Simulation summary

Formula; Symmetry; Method; Remark; Result; measured
triclinic silver cadmium zinc fluoride AgCd2ZnF8; P-1, triclinic; r²SCAN; -; "E_hull 47 meV per atom; atomisation energy per atom 3.31 eV per atom; mass density 5.42 g/cc"; -
monoclinic OsAsTe; P2_1/c, monoclinic; r²SCAN; -; "E_hull 0.0 meV per atom; atomisation energy per atom 4.69 eV per atom; mass density 10.82 g/cc; formation energy E_f calculated with spin–orbit coupling (SOC) -0.254 eV per atom"; density 10.99 g/cm³ (arsenopyrite type, 298 K, X-ray density)
Rb4Tl3AgCl8; R-3m; r2SCAN+rVV10; -; "E_hull 54 meV per atom; atomisation energy per atom 3.13 eV per atom; mass density 4.39 g/cc; formation energy E_f calculated with spin–orbit coupling (SOC) -1.597 eV per atom"; -
triclinic AuSeO4; P-1, triclinic; r2SCAN+rVV10; -; "E_hull 110 meV per atom; atomisation energy per atom 3.35 eV per atom; mass density 6.16 g/cc; formation energy E_f calculated with spin–orbit coupling (SOC) -0.362 eV per atom"; -
monoclinic C13H16N4O5; Cc, monoclinic; r2SCAN+rVV10; -; "E_hull 166 meV per atom; atomisation energy per atom 4.86 eV per atom; mass density 1.61 g/cc"; -
monoclinic cerium niobium oxide Ce5Nb2O12; C2/m, monoclinic; r2SCAN+U; -; "E_hull 14 meV per atom; mass density 6.21 g/cc"; -
monoclinic thallium lead uranium telluride Tl3Pb2UTe6; C2/m, monoclinic; r2SCAN+rVV10; -; "E_hull 0.0 meV per atom; atomisation energy per atom 3.43 eV per atom; mass density 7.98 g/cc; formation energy E_f calculated with spin–orbit coupling (SOC) -0.520 eV per atom"; -
monoclinic RbCuBr2F; P2_1/m, monoclinic; r2SCAN+rVV10; -; "E_hull 52 meV per atom; atomisation energy per atom 3.23 eV per atom; mass density 4.44 g/cc"; -
orthorhombic Cr2Mo3O12; -; r2SCAN+U; -; "E_hull 0.0 meV per atom; mass density 3.55 g/cc"; -
CaPb2Sn3Se6; C2/m; r2SCAN+rVV10; -; "E_hull 43 meV per atom; atomisation energy per atom 3.73 eV per atom; mass density 6.44 g/cc; formation energy E_f calculated with spin–orbit coupling (SOC) -0.770 eV per atom"; -
β-Ni(OH)2; -; r2SCAN+U+rVV10; -; "E_hull 0.0 meV per atom; mass density 4.07 g/cc"; density 3.948 g/cm³ (β)
cubic francium neptunium iodide Fr2NpI6; Fm-3m, cubic; r2SCAN+U; -; "E_hull 0.0 meV per atom; mass density 5.41 g/cc"; -
Ca2Fe2N3; C2/m; r²SCAN; -; "E_hull 6 meV per atom; atomisation energy per atom 4.71 eV per atom; mass density 4.20 g/cc"; -
Cs3UCl6; P21/c; r2SCAN+U; -; "E_hull 16 meV per atom; mass density 3.49 g/cc"; -
TiP2Se6; Fdd2; r2SCAN+rVV10; -; "E_hull 0.0 meV per atom; atomisation energy per atom 3.63 eV per atom; mass density 3.86 g/cc"; -
monoclinic RbNdSiSe4; P2_1/m, monoclinic; r2SCAN+rVV10; 4f levels left out; "E_hull 0.0 meV per atom; mass density 4.68 g/cc"; -
LiPaICl4; C2/m; r2SCAN+rVV10; -; "E_hull 67 meV per atom; atomisation energy per atom 4.15 eV per atom; mass density 4.08 g/cc; formation energy E_f calculated with spin–orbit coupling (SOC) -1.971 eV per atom"; -
orthorhombic Ba-Sr-Sn compound Ba3Sr4Sn4; Immm, orthorhombic; r²SCAN; -; "E_hull 47 meV per atom; atomisation energy per atom 3.14 eV per atom; mass density 4.57 g/cc; formation energy E_f calculated with spin–orbit coupling (SOC) -0.746 eV per atom"; -
tetragonal FeWO4Cl; P4/nmm, tetragonal; r2SCAN+U+rVV10; -; "E_hull 53 meV per atom; mass density 4.92 g/cc"; -
trigonal W2MoTe4Se2; P3m1, trigonal; r2SCAN+rVV10; -; "E_hull 75 meV per atom; atomisation energy per atom 4.52 eV per atom; mass density 8.48 g/cc; formation energy E_f calculated with spin–orbit coupling (SOC) -0.249 eV per atom"; -
trigonal Pr2O2(CN2); P-3m1, trigonal; r²SCAN; 4f levels left out; "E_hull 0.0 meV per atom; mass density 5.19 g/cc"; -
cubic potassium cerium uranium oxide K2CeUO6; Fm-3m, cubic; r²SCAN; -; "E_hull 32 meV per atom; atomisation energy per atom 5.90 eV per atom; mass density 5.68 g/cc; formation energy E_f calculated with spin–orbit coupling (SOC) -3.109 eV per atom"; -
triclinic RbNTeO3F4; P-1, triclinic; r²SCAN; -; "E_hull 0.0 meV per atom; atomisation energy per atom 3.66 eV per atom; mass density 3.62 g/cc; formation energy E_f calculated with spin–orbit coupling (SOC) -1.671 eV per atom"; -
triclinic Mn6O7F5; P1, triclinic; r2SCAN+U; -; "E_hull 28 meV per atom; mass density 4.51 g/cc"; -